{"formula": "K6MgO4", "sg": "No. 186", "xc": "r2SCAN", "upper bound on the polarization switching barrier [meV atom⁻¹]": 114, "polar well depth ΔE per atom (upper bound) [meV atom⁻¹]": 114, "upper bound on the theoretical polarization switching field [MV/cm]": 320, "energy difference ΔE (non-polar reference minus polar structure) [meV atom⁻¹]": 114}